Calculated properties

hexagonal Li₃Ta₇O₁₉ [P6₃/m]; DFT (r2SCAN) (remark: has imaginary modes); electronic contribution to the dielectric constant: 4.96; refractive index: 2.23; birefringence: 0.040; sub-bandgap reflectance: 0.145; electronic polarizability: 45.7 Å³ per formula unit; maximum polar-mode LO frequency ωLO: 999 cm⁻¹
half-Heusler HfCoBi; DFT (r2SCAN); electronic contribution to the dielectric constant: 18.2; ionic dielectric constant ε_ion: 8.35; refractive index: 4.27; birefringence: 0.000; sub-bandgap reflectance: 0.385; electronic polarizability: 11.8 Å³ per formula unit
inverse spinel magnesium orthostannate [Imma]; DFT (r2SCAN); electronic contribution to the dielectric constant: 3.24; ionic dielectric constant ε_ion: 4.87; refractive index: 1.80; birefringence: 0.095; sub-bandgap reflectance: 0.082; electronic polarizability: 8.25 Å³ per formula unit
orthorhombic CaMgGe [Pnma]; hybrid DFT (HSE06); electronic contribution to the dielectric constant: 15.6; refractive index: 3.95; birefringence: 0.241; sub-bandgap reflectance: 0.356; electronic polarizability: 13.7 Å³ per formula unit